Simulation summary

* Cd2CoC10N4O8H14Cl4 [P-1]: r2SCAN+rVV10 cell volume 507.2 Å³, number of formula units Z 1